First-principles data

We ran Boltzmann equation in r²SCAN, with Li's mass set to 107.9 on chalcopyrite LiAlTe2 (temperature: 300, mass of: Li, mass: 107.9) and found that its share of the lattice thermal conductivity that is tunnelling between modes at 300 K by the Boltzmann equation in r2SCAN, with one element's mass changed is 3.00 %, its share of the heat-carrying phonons' scattering that is by four-phonon collisions at 300 K by the Boltzmann equation in r2SCAN, with one element's mass changed is 13.0 %, its free path beyond which half of the heat is carried at 300 K by the Boltzmann equation in r2SCAN, with one element's mass changed is 110.7 nm, its lattice thermal conductivity along a at 300 K by the Boltzmann equation in r2SCAN, with one element's mass changed is 2.67 W/(m K), its lattice thermal conductivity along b at 300 K by the Boltzmann equation in r2SCAN, with one element's mass changed is 2.67 W/(m K) and its lattice thermal conductivity along c at 300 K by the Boltzmann equation in r2SCAN, with one element's mass changed is 3.05 W/(m K).
We ran Boltzmann equation in r²SCAN, with Be's mass set to 40 on beta-Li2BeSiO4 (temperature: 300, mass of: Be, mass: 40.0) and found that its share of the lattice thermal conductivity that is tunnelling between modes at 300 K by the Boltzmann equation in r2SCAN, with one element's mass changed is 2.00 %, its share of the heat-carrying phonons' scattering that is by four-phonon collisions at 300 K by the Boltzmann equation in r2SCAN, with one element's mass changed is 3.0 %, its free path beyond which half of the heat is carried at 300 K by the Boltzmann equation in r2SCAN, with one element's mass changed is 70.5 nm, its lattice thermal conductivity along a at 300 K by the Boltzmann equation in r2SCAN, with one element's mass changed is 24.70 W/(m K), its lattice thermal conductivity along b at 300 K by the Boltzmann equation in r2SCAN, with one element's mass changed is 22.07 W/(m K) and its lattice thermal conductivity along c at 300 K by the Boltzmann equation in r2SCAN, with one element's mass changed is 24.06 W/(m K).
When LaZnSbO in P4/nmm (temperature: 300, mass of: Zn, mass: 107.9) is calculated with Boltzmann equation in r²SCAN, with Zn's mass set to 107.9, the share of the lattice thermal conductivity that is tunnelling between modes at 300 K by the Boltzmann equation in r2SCAN, with one element's mass changed is 3.49 %, the share of the heat-carrying phonons' scattering that is by four-phonon collisions at 300 K by the Boltzmann equation in r2SCAN, with one element's mass changed is 13.6 %, the free path beyond which half of the heat is carried at 300 K by the Boltzmann equation in r2SCAN, with one element's mass changed is 16.0 nm, the lattice thermal conductivity along a at 300 K by the Boltzmann equation in r2SCAN, with one element's mass changed is 4.24 W/(m K), the lattice thermal conductivity along b at 300 K by the Boltzmann equation in r2SCAN, with one element's mass changed is 4.24 W/(m K) and the lattice thermal conductivity along c at 300 K by the Boltzmann equation in r2SCAN, with one element's mass changed is 1.34 W/(m K).
We ran Boltzmann equation in r²SCAN, with La's mass set to 45 on La2MgTiO6 in P21/c (temperature: 300, mass of: La, mass: 45.0) and found that its share of the lattice thermal conductivity that is tunnelling between modes at 300 K by the Boltzmann equation in r2SCAN, with one element's mass changed is 13.33 %, its share of the heat-carrying phonons' scattering that is by four-phonon collisions at 300 K by the Boltzmann equation in r2SCAN, with one element's mass changed is 7.0 %, its free path beyond which half of the heat is carried at 300 K by the Boltzmann equation in r2SCAN, with one element's mass changed is 30.9 nm, its lattice thermal conductivity along a at 300 K by the Boltzmann equation in r2SCAN, with one element's mass changed is 6.07 W/(m K), its lattice thermal conductivity along b at 300 K by the Boltzmann equation in r2SCAN, with one element's mass changed is 5.05 W/(m K) and its lattice thermal conductivity along c at 300 K by the Boltzmann equation in r2SCAN, with one element's mass changed is 5.82 W/(m K).
We ran Boltzmann equation in r²SCAN, with S's mass set to 16 on olivine-type Mg2SiS4 in Pnma (temperature: 300, mass of: S, mass: 16.0) and found that its share of the lattice thermal conductivity that is tunnelling between modes at 300 K by the Boltzmann equation in r2SCAN, with one element's mass changed is 7.00 %, its share of the heat-carrying phonons' scattering that is by four-phonon collisions at 300 K by the Boltzmann equation in r2SCAN, with one element's mass changed is 5.0 %, its free path beyond which half of the heat is carried at 300 K by the Boltzmann equation in r2SCAN, with one element's mass changed is 43.2 nm, its lattice thermal conductivity along a at 300 K by the Boltzmann equation in r2SCAN, with one element's mass changed is 3.89 W/(m K), its lattice thermal conductivity along b at 300 K by the Boltzmann equation in r2SCAN, with one element's mass changed is 5.37 W/(m K) and its lattice thermal conductivity along c at 300 K by the Boltzmann equation in r2SCAN, with one element's mass changed is 7.50 W/(m K).